Within PET-OMAD-S (machine-learned potential), IrPd (P4/mmm, no. 123) is found to have a conventional cell volume of 28.39 Å³ and a number of formula units Z of 1. Within PBE0, RbKNaAs (F-43m, no. 216) is found to have a cell volume (Z = 4) of 484.8 Å³ and a volume per atom of 30.30 Å³. In2SbCl (Pmn21, no. 31) was studied in PET-OMat-S (machine-learned potential), where its unit cell volume equals 250.3 Å³ and its number of atoms in the cell equals 8. Within DFT-LDA, ScNi2Si2 (I4/mmm, no. 139) is found to have a volume of the unit cell (10 atoms) of 131.7 Å³ and a volume per atom of 13.17 Å³. Within DFT-LDA, ScZr2MgN (P4/mmm) is found to have a volume of the conventional unit cell (Z = 1) of 87.19 Å³. Ga2CS (R3m, no. 160) was studied in MS2, where its unit-cell volume (hexagonal axes, Z = 3) equals 196.6 Å³. Ir5Co (P4/mmm, no. 123) was studied in HSE06 hybrid DFT, where its volume of the unit cell equals 83.01 Å³ and its number of atoms in the cell equals 6. zinc blende GaN (F-43m, no. 216) was studied in GGA-PBE, where its conventional cell volume equals 95.10 Å³, its number of formula units Z equals 4 and its volume per atom equals 11.89 Å³.